Computed values

Ti2TaSn [Cmcm]; r2SCAN meta-GGA; Ti 3d PDOS per atom integrated over occupied states 2.9; Ti 3d-band center vs. EF (occupied states) -1.40 eV; Ta 5d PDOS per atom integrated over occupied states 4.2; Ta 5d-band center vs. EF (occupied states) -1.50 eV; Sn 5s PDOS per atom integrated over occupied states 1.3; Sn 5s-band center vs. EF (occupied states) -8.31 eV
ordered Mg₀.₂₅Cd₀.₇₅Te [I4̄2m]; r2SCAN meta-GGA; temperature coefficient of the valence band edge at 300 K (fixed lattice) 0.22 meV/K; zero-point shift ΔE_VBM without lattice expansion 28 meV; electron–phonon renormalisation of the valence band maximum at 300 K with fixed lattice parameters 81 meV
Ba6Bi2PTe [P21/c]; r2SCAN+rVV10; Fermi-level DOS including spin-orbit effects 0.30 per eV per atom
Mn₃Sn₂ [Pnma], dilute Y dopant; r2SCAN meta-GGA (remark: it replaces Mn); solution energy E_sol at solute saturation 1.76 eV; solute misfit volume 26.3 Å³ per solute atom; impurity magnetic moment -0.1 μB
uklonskovite (NaMg(SO₄)F·2H₂O), negative charge carriers (e⁻); HSE06 + SOC; (PF/τ)_max (300 K) 3.0 ×10¹⁰ W/(m K² s); (PF/τ)_max (600 K) 8.4 ×10¹⁰ W/(m K² s); (PF/τ)_max (900 K) 15 ×10¹⁰ W/(m K² s)
ordered MgTe₀.₅S₀.₅ [I4̄2d]; r2SCAN+rVV10; crystal density 3.16 g/cm3; decomposition energy (negative if stable) 55 meV/atom; E_coh 3.61 eV per atom
ZnSc₂In [Pmmm]; HSE06 hybrid DFT; polycrystalline transverse sound velocity 2.856 km/s; Debye temperature ΘD from the average sound velocity 345.0 K
NaCaB₅O₆(OH)₆·5H₂O [P1̄]; optB86b-vdW; computed band-gap energy 5.2 eV
defect chalcopyrite magnesium gallium selenide; r2SCAN+rVV10; Pugh ratio (K/G) 1.88; longitudinal sound velocity 3.90 km/s; transverse speed of sound 2.18 km/s; average speed of sound 2.43 km/s; T_Debye 247 K; amorphous limit of the lattice thermal conductivity 0.54 W/m-K